With vdW-DF-cx, we obtain for Nb2LiKO6 (R3, rhombohedral) (remark: doubtful: the cell is unstable against strain in DFT) a B_0 of 95 GPa.
With r2SCAN meta-GGA, we obtain for ZnBe2Te3 (Cc) a B_0 of 56 GPa.
With DFT (PBEsol), we obtain for ZnNiPd2Sc4 (R-3m, rhombohedral) a B_0 of 112 GPa.
Calculations on W5B21 (P63/m, hexagonal) with r²SCAN+D3 yield a B_0 of 299 GPa.
Calculations on ScMgCuS3 (P21/m, monoclinic) with r2SCAN meta-GGA yield a B_0 of 72 GPa.
With r²SCAN+rVV10, we obtain for Rb2Te5 (C2/m) a B_0 of 18 GPa.
With BEEF-vdW, we obtain for colquiriite-type AlSrLiF6 a B_0 of 58 GPa.
With r²SCAN+rVV10, we obtain for NaBrO2·3H2O (P-1, triclinic) a B_0 of 22 GPa.
Calculations on BiCaBaF (P4/nmm, tetragonal) with PET-MAD-S 1.6 (machine-learned potential) yield a B_0 of 33 GPa.
With DFT (PBEsol), we obtain for Cu2ScMg (P63/mmc, hexagonal) a B_0 of 87 GPa.
Calculations on Al2InAs2Sb (Cm, monoclinic) with DFT (PBEsol) yield a B_0 of 60 GPa.
Calculations on Ti4ZrS8 (R-3m, rhombohedral) with r2SCAN meta-GGA yield a B_0 of 76 GPa.
With r²SCAN+U, we obtain for AlFeSrO4 (I-4, tetragonal) a B_0 of 56 GPa.
Calculations on Fe2ErGe2 (I4/mmm, tetragonal) with r2SCAN meta-GGA yield a B_0 of 116 GPa.
With r2SCAN meta-GGA, we obtain for BaMn2P2 (I4/mmm) a B_0 of 55 GPa.
Calculations on cryolite-type NiNa3F6 with r²SCAN+U yield a B_0 of 55 GPa.
With r2SCAN meta-GGA, we obtain for CaB2C16 (C2/m) a B_0 of 111 GPa.
With PET-OMat-S (machine-learned potential), we obtain for Cs3KNa4Se2Te2 (I4mm) a B_0 of 15 GPa.
With r²SCAN+rVV10, we obtain for IrAlMgNaO6 (C2, monoclinic) a B_0 of 68 GPa.
Calculations on AlTa3C2 MAX phase with r2SCAN meta-GGA yield a B_0 of 238 GPa.
Calculations on TiZrSr4Na4O10 (P4, tetragonal) with r2SCAN meta-GGA yield a B_0 of 74 GPa.
Calculations on W3KCl9 (P-31m, trigonal) with r²SCAN+U yield a B_0 of 14 GPa.
Calculations on Ca2LiSi3 (Fmmm, orthorhombic) with r2SCAN meta-GGA yield a B_0 of 52 GPa.
With r2SCAN meta-GGA, we obtain for Ru3Ta5 (Cmmm, orthorhombic) a B_0 of 256 GPa.
Calculations on Al2NbZr2 (P4/mbm, tetragonal) with r2SCAN meta-GGA yield a B_0 of 116 GPa.
Calculations on PbSr4Te5 (I4/m, tetragonal) with MACE-MPA-0 (machine-learned potential) yield a B_0 of 36 GPa.
With r2SCAN meta-GGA, we obtain for VLiS2 (P-3m1, trigonal) a B_0 of 62 GPa.
Calculations on Al3ScLa2 (R-3m, rhombohedral) with r2SCAN meta-GGA yield a B_0 of 61 GPa.
With r2SCAN meta-GGA, we obtain for ZnCu2Zr3 (P4/mmm, tetragonal) a B_0 of 117 GPa.
With r2SCAN meta-GGA, we obtain for ScBa5O6 (C2/m, monoclinic) a B_0 of 84 GPa.
Calculations on SiSn (P63mc, hexagonal) with GFN1-xTB (tight binding) yield a B_0 of 64 GPa.
With r2SCAN meta-GGA, we obtain for Ga4CaSrO8 (Imm2, orthorhombic) a B_0 of 92 GPa.